DFT results

When half-Heusler NiFeSb is calculated with DFT (LDA) (remark: not the ground state), the cell volume (12 atoms) is 187.5 Å³.
We ran PET-OMAD-S (machine-learned potential) on RhAl3 in Pm-3m, cubic and found that its cell volume is 56.91 Å³ and its number of formula units Z is 1.